{"compound": "tetragonal CrRuO4", "space_group": "I4_1md", "method": "HSE06", "conventional cell volume [Å³]": 240.7, "number of formula units Z": 4}
{"compound": "monoclinic Sn3GeSi2N8", "space_group": "C2", "method": "PBE", "unit-cell volume (28 atoms) [Å³]": 355.2}
{"compound": "orthorhombic CsRb2KH4", "space_group": "Cmmm", "method": "AM05", "cell volume [Å³]": 440.9, "number of formula units Z": 2}
{"compound": "tetragonal Cu3SbTe", "space_group": "P4/nmm", "method": "r²SCAN", "cell volume V (Z = 2) [Å³]": 193.5, "volume per atom [Å³]": 19.35}
{"compound": "hexagonal ScBeSi", "space_group": "P6_3/mmc", "method": "r²SCAN", "unit cell volume [Å³]": 90.48, "number of formula units Z": 2, "volume per atom [Å³]": 15.08}
{"compound": "rhombohedral Ag2Cd2Te3", "space_group": "R-3m", "method": "r²SCAN", "volume of the unit cell (hexagonal axes, Z = 3) [Å³]": 652.9}
{"compound": "orthorhombic RaPdF4", "space_group": "Cmc2_1", "method": "r²SCAN", "unit cell volume (24 atoms) [Å³]": 406.6}
{"compound": "tetragonal La4YCu5", "space_group": "P4/mmm", "method": "PBEsol", "volume of the conventional unit cell [Å³]": 224.2, "number of atoms in the cell": 10, "volume per atom [Å³]": 22.42}
{"compound": "cubic LiTaF6 (lithium hexafluorotantalate)", "space_group": "Fm-3m", "method": "r²SCAN", "unit cell volume (32 atoms) [Å³]": 478.8}
{"compound": "tetragonal NiCuIn4", "space_group": "I422", "method": "PBEsol", "conventional cell volume (12 atoms) [Å³]": 221.7}
{"compound": "tetragonal Au4In2Sn3BiSb2", "space_group": "I-42m", "method": "LDA", "volume of the conventional unit cell [Å³]": 596.7, "number of atoms in the cell": 24}
{"compound": "orthorhombic RbBe3ZnPAs2", "space_group": "Pmm2", "method": "PET-OMAD-S (machine-learned potential)", "unit cell volume (Z = 1) [Å³]": 143.6}
{"compound": "orthorhombic NbCu2", "space_group": "Immm", "method": "WC", "cell volume [Å³]": 81.61, "number of formula units Z": 2}
{"compound": "wurtzite cadmium telluride", "space_group": "P6_3mc", "method": "r²SCAN", "volume of the unit cell [Å³]": 141.1, "number of atoms in the cell": 4}
{"compound": "triclinic NaHZnP2O7", "space_group": "P-1", "method": "SevenNet-l3i5 (machine-learned potential)", "unit-cell volume [Å³]": 271.5, "number of formula units Z": 2, "volume per atom [Å³]": 11.31}
{"compound": "Zn3Sb6Se2S", "space_group": "Cm", "method": "r2SCAN+D3(BJ)", "volume of the conventional unit cell [Å³]": 676.4, "number of formula units Z": 2}
{"compound": "trigonal HfSeTe", "space_group": "P3m1", "method": "PBE+D3(BJ)", "volume of the unit cell [Å³]": 79.29, "number of atoms in the cell": 3, "volume per atom [Å³]": 26.43}
{"compound": "rhombohedral GeC (germanium carbide)", "space_group": "R3m", "method": "GFN1-xTB (tight binding)", "conventional cell volume (hexagonal axes, 48 atoms) [Å³]": 596.3}
{"compound": "AgSbF6", "space_group": "R-3", "method": "r2SCAN+rVV10", "volume of the conventional unit cell (hexagonal axes) [Å³]": 356.4, "number of atoms in the cell": 24, "volume per atom [Å³]": 14.85}
{"compound": "orthorhombic Ti6Mn3Al2Tl", "space_group": "Cmmm", "method": "HSE06", "conventional cell volume [Å³]": 359.5, "number of atoms in the cell": 24}
{"compound": "hübnerite (manganese tungstate)", "method": "r2SCAN+D3", "remark": "D3 may have made this false", "volume of the unit cell (Z = 2) [Å³]": 135.4}
{"compound": "monoclinic Zr2NbSnTe8", "space_group": "P2/m", "method": "WC", "cell volume V (Z = 1) [Å³]": 355.0}
{"compound": "rhombohedral BaPdAuIn", "space_group": "R3m", "method": "r²SCAN", "unit-cell volume (hexagonal axes) [Å³]": 322.9, "number of formula units Z": 3}
{"compound": "monoclinic GeIr2O6", "space_group": "C2/m", "method": "r2SCAN+rVV10", "cell volume V (18 atoms) [Å³]": 177.3}